Zn2InSiAs4 (Fmm2, No. 42)
functional: r²SCAN
unit cell volume: 742.3 Å³
number of atoms in the cell: 32

Zn2OSe (I-42d, No. 122)
functional: GGA-PBEsol
unit cell volume (Z = 4): 259.7 Å³
volume per atom: 16.23 Å³

VWMo (I4mm)
functional: r²SCAN
unit cell volume (Z = 2): 89.04 Å³

LaGaOS2 (Pbcm, No. 57)
functional: r²SCAN
unit-cell volume: 371.4 Å³
number of atoms in the cell: 20

Ni2InSb (Pmma, No. 51)
functional: MACE-MPA-0 (machine-learned potential)
volume of the conventional unit cell (Z = 2): 141.2 Å³
volume per atom: 17.65 Å³

Cs2AgBiI6 double perovskite
functional: PBE+D3(BJ)
volume of the conventional unit cell (40 atoms): 1780 Å³

TiTa3N6 (C2/m)
functional: r²SCAN
unit-cell volume: 238.0 Å³
number of formula units Z: 2
volume per atom: 11.90 Å³

Sn4SbSe7 (Cm)
functional: r2SCAN+rVV10
conventional cell volume: 646.6 Å³
number of atoms in the cell: 24
volume per atom: 26.94 Å³

Ca2ZnBN3 (I4/mmm, No. 139)
functional: MACE-MPA-0 (machine-learned potential)
unit-cell volume: 387.6 Å³
number of atoms in the cell: 28
volume per atom: 13.84 Å³

half-Heusler CaAuBi
functional: PET-OMAD-S (machine-learned potential)
unit cell volume: 320.1 Å³
number of formula units Z: 4

KTi3N4 (P63/mmc, No. 194)
functional: r²SCAN
cell volume V (Z = 2): 178.1 Å³

thortveitite-type Mg2As2O7
functional: MACE-MPA-0+D3(BJ) (machine-learned potential)
volume of the unit cell: 265.7 Å³
number of formula units Z: 2

SnO2 (P6222)
functional: MACE-MPA-0 (machine-learned potential)
unit cell volume: 206.6 Å³
number of formula units Z: 3
volume per atom: 22.96 Å³

wurtzite BP
functional: PET-MAD-S 1.6 (machine-learned potential)
unit cell volume (Z = 2): 46.87 Å³

VFe3Rh4 (Pmma)
functional: r²SCAN
unit cell volume: 215.4 Å³
number of atoms in the cell: 16
volume per atom: 13.46 Å³

CoCuSn2 (P-6m2, No. 187)
functional: LDA
cell volume V (8 atoms): 135.0 Å³
volume per atom: 16.87 Å³

LaCo2Pt3 (Cmmm, No. 65)
functional: r²SCAN
volume of the unit cell (12 atoms): 208.7 Å³
volume per atom: 17.39 Å³

FeCoPtNi (Pmmm, No. 47)
functional: PET-OMat-S (machine-learned potential)
cell volume: 49.56 Å³
number of atoms in the cell: 4
volume per atom: 12.39 Å³

Ti2Nb3CrN6 (P3m1, No. 156)
functional: GGA-PBEsol
volume of the unit cell (Z = 1): 117.1 Å³
volume per atom: 9.762 Å³

Ge2Sb (R-3m, No. 166)
functional: r²SCAN
cell volume V (hexagonal axes, 18 atoms): 507.1 Å³

Sr3Cu2O4 (Amm2, No. 38)
functional: r²SCAN
conventional cell volume (18 atoms): 326.0 Å³

TaTiRu2 (P4/mmm, No. 123)
functional: MACE-MPA-0 (machine-learned potential)
unit cell volume (Z = 1): 60.55 Å³

ordered In0.75Al0.25N (Pm, No. 6)
functional: PET-OMat-S (machine-learned potential)
conventional cell volume (8 atoms): 116.5 Å³
volume per atom: 14.56 Å³

In4BAs3Sb2 (Cm, No. 8)
functional: GGA-PBEsol
unit cell volume (Z = 2): 538.7 Å³
volume per atom: 26.93 Å³

Ge7C (P3m1)
functional: PET-MAD-S 1.6 (machine-learned potential)
cell volume: 321.3 Å³
number of formula units Z: 2

Mg2GaAlO5 (Ima2, No. 46)
functional: r²SCAN
volume of the unit cell (Z = 4): 355.7 Å³

KCuF4 (I4/mcm, No. 140)
functional: r²SCAN
volume of the conventional unit cell: 367.0 Å³
number of atoms in the cell: 24
volume per atom: 15.29 Å³

ordered Ga0.5Al0.5N (P3m1, No. 156)
functional: LDA
unit cell volume (4 atoms): 42.77 Å³
volume per atom: 10.69 Å³

MgLuCu2 (Fm-3m, No. 225)
functional: HSE
unit cell volume: 287.0 Å³
number of atoms in the cell: 16

BaBi2Al2O7 (R32, No. 155)
functional: SevenNet-0 (machine-learned potential)
unit cell volume (hexagonal axes, 36 atoms): 663.3 Å³

Ca3Ga3TaSi2O14 (P321)
functional: GGA-PBE
conventional cell volume: 293.2 Å³
number of atoms in the cell: 23
volume per atom: 12.75 Å³

La2ScAlO6 (R-3, No. 148)
functional: MACE-MPA-0 (machine-learned potential)
unit cell volume (hexagonal axes): 367.4 Å³
number of formula units Z: 3